Simulation summary

r²SCAN gives AuAgHf (space group I4mm) an average on-site plus induced spin moment μ_s per Hf of 0.31 Bohr magnetons.

r²SCAN predicts that the (101) facet of Sn2Cu2La3 (space group Immm) (La-terminated, with Sn beneath) has a work function Φ of 2.77 eV.